Computed values

compound; space group; functional; magnetic moment [μB/formula unit]
Ba3Ga(BO3)3; R-3; DFT-r2SCAN; 0.00